compound  symmetry  theory  result  observed
RhBiSe  P213, no. 198  r²SCAN  rigidity modulus 62.6 GPa; Young's modulus E 158 GPa; Poisson ratio 0.26; ρ_calc 10.2 g/cm³; B 112 GPa; universal anisotropic index 0.17  density = 10.47 g/cm³ (pyrite type, 298 K, ordered, X-ray density)
SnInCu6  Pmm2, no. 25  r²SCAN  rigidity modulus 44.5 GPa; Young's modulus E 119 GPa; Poisson ratio 0.34; ρ_calc 9.17 g/cm³; B 123 GPa; universal anisotropic index 0.28  -
NbPd6Cu  P4/mmm  r²SCAN  rigidity modulus 68.1 GPa; Young's modulus E 183 GPa; Poisson ratio 0.34; ρ_calc 11.2 g/cm³; B 193 GPa; universal anisotropic index 1.5  -
In4Y3Ca  R-3m, no. 166  r²SCAN  rigidity modulus 25.5 GPa; Young's modulus E 66.3 GPa; Poisson ratio 0.30; ρ_calc 5.93 g/cm³; B 55.6 GPa; universal anisotropic index 4.0  -
PtTeS  P3m1, no. 156  r2SCAN+rVV10  rigidity modulus 40.3 GPa; Young's modulus E 99.9 GPa; Poisson ratio 0.24; ρ_calc 9.37 g/cm³; B 49.6 GPa; universal anisotropic index 3.0  -
Zr6NiBi2  P-62m  r²SCAN  rigidity modulus 60 GPa; Young's modulus E 154 GPa  -
Y2TiAl3  R-3m  GGA-PBEsol  rigidity modulus 61 GPa; Young's modulus E 146 GPa  -
CuMg2Sr  Cmcm, no. 63  r²SCAN  rigidity modulus 18.9 GPa; Young's modulus E 47.8 GPa; Poisson ratio 0.26; ρ_calc 3.29 g/cm³; B 32.2 GPa; universal anisotropic index 1.1  -
Al3Ir4Ta  P4/mmm, no. 123  r²SCAN  rigidity modulus 148 GPa; Young's modulus E 375 GPa; Poisson ratio 0.26; ρ_calc 15.3 g/cm³; B 266 GPa; universal anisotropic index 0.06  -
C16H20FeN14S2  P-1, no. 2  r2SCAN+rVV10  rigidity modulus 8.3 GPa; Young's modulus E 21.6 GPa; Poisson ratio 0.31; ρ_calc 1.70 g/cm³; B 17.5 GPa; universal anisotropic index 3.1  -
Ti2KCs5O7  P21, no. 4  r²SCAN  rigidity modulus 14 GPa; Young's modulus E 37 GPa  -
BeSn(BO3)2  R-3  r²SCAN  rigidity modulus 85 GPa; Young's modulus E 221 GPa  -